Simulation summary

crystal & symmetry & system & functional & volume [Å3/atom] \\
\hline
thorium zirconium carbide Th$_{3}$ZrC$_{4}$ & R$\bar{3}$m, no. 166 & - & HSE06 & 18 \\
SnNS$_{3}$ & R$\bar{3}$, no. 148 & uniaxial strain ε = -2.4% along [11$\bar{2}$0] & rev-vdW-DF2 & 20 \\
Ag$_{2}$GeSiTe$_{4}$ & Fmm2, no. 42 & uniaxial strain ε = +2% along [001] & PBEsol & 30 \\
LaZnSbO & P4/nmm & - & r2SCAN & 21 \\
palladium gallium sulfide PdGaS$_{3}$ & P4$_{2}$/m, no. 84 & - & r2SCAN+rVV10 & 23 \\
V2Ni9Cu & P4/mmm & - & r2SCAN & 11 \\
tantalum silicide Ta$_{2}$Si & P$\bar{3}$m1, no. 164 & under biaxial strain of -1% in the (10$\bar{1}$0) plane & mBEEF & 17 \\
WSTe & R3m, no. 160 & at p = 1.5 GPa & rev-vdW-DF2 & 21 \\